Computed values

Calculations on amorphous Si50Ca27Al23 oxide with r²SCAN+rVV10 (remark: a learned potential made the glass) yield a harmonic heat capacity (500 K) of 0.939 J/(g K) and a harmonic heat capacity (600 K) of 0.991 J/(g K).
With HSE06 + spin-orbit coupling, we obtain for BaCaSn in Pnma a undoped carriers of each sign (300 K) of 2.8e+14 per cm³, a undoped carriers of each sign (600 K) of 2.2e+17 per cm³ and a undoped carriers of each sign (900 K) of 3.1e+18 per cm³.
Calculations on CaLaCu₂ in Amm2 with DFT-r2SCAN yield an interband ε2 (3 eV) of 6.8 and an interband ε2 (5 eV) of 4.6.
Calculations on BaZnAl in Cmcm with r²SCAN+rVV10 yield an absorption of a small sphere in water (400 to 700 nm) of 20 μm²/μm³ and an absorption of a small sphere in water (700 to 1350 nm) of 7.4 μm²/μm³.
With r²SCAN+U, we obtain for K₂CdFeF₆ in I4/mmm an electron density of states mass of 0.52 m_e, an effective density of conduction states at 300 K of 9.5e+18 per cm³, a distance to the next conduction band of its spin of 1.30 eV, a hole density of states mass of 18 m_e, an effective density of valence states at 300 K of 1.9e+21 per cm³ and a distance to the next valence band of its spin of 1.35 eV.
Calculations on SrAu₁₀In in Pmmm with DFT-r2SCAN yield a resistivity times mean free path along worst axis of 21.4 ×10⁻¹⁶ Ω m².
Calculations on the (0001) face of Ba₄Ta₂O₉ in P6₃/m with DFT-r2SCAN yield a surface ionization energy of 3.50 eV.
Calculations on Ba₃Pd₂As₄ in C2/m with r²SCAN+rVV10 yield a mean Bader charge (Ba) of 1.31 e, a mean Bader charge (Pd) of -0.54 e and a mean Bader charge (As) of -0.71 e.